a model fitted to full electron-phonon transport (PBEsol, on bands fitted to HSE06's) gives CuZn2AlTe4 [I-42m] a peak directionally averaged thermoelectric power factor for electrons, predicted by a model fit to full matrix elements of 9.6 μW/(cm K²).

a model fitted to full electron-phonon transport (PBEsol, on bands fitted to HSE06's) gives Sr3Ga2As4 [C2/c] (carriers: electrons) (remark: not converged) a peak directionally averaged thermoelectric power factor for electrons, predicted by a model fit to full matrix elements of 7.5 μW/(cm K²).